Simulation summary

Q: What does r2SCAN give for a (010)-oriented surface of Nb4W2AgBi [Cmcm, no. 63] (remark: on (010), O next to Ag, H to Ag and Nb)?
A: The activation barrier E_a for dissociative adsorption of H2O(g) calculated with the r2SCAN functional is 1.74 eV, the r²SCAN barrier height ΔE‡ for dissociating adsorbed H2O is 2.02 eV and the energy of the H2O dissociation transition state with the r2SCAN functional is 1.74 eV.